Calculated properties

[PBEsol] Gd₃AlO (No. 115), under 1.5 GPa: change in cell volume = -1.691 %
[HSE06] AgZn₂GaO₄ (No. 121), under 8 GPa: change in cell volume = -5.503 %
[r2SCAN] Ti₄RuFe₃ (No. 139), under 4 GPa: change in cell volume = -1.821 %
[r2SCAN] BaMn₂Bi₂ (No. 139), under 1.5 GPa: change in cell volume = -3.656 %
[r2SCAN] Co₆TiSi₄ (No. 187), under 2 GPa: change in cell volume = -0.855 %
[r2SCAN+D3(BJ)] VZrPt2S8 (P3m1), at 1 GPa: change in cell volume = -2.614 %
[r2SCAN] Pb₃Sn₂S₃Se₂ (No. 160), under 2 GPa: change in cell volume = -3.341 %
[HSE06] Ga₆AlP₆As (No. 160), under 4 GPa: change in cell volume = -3.812 %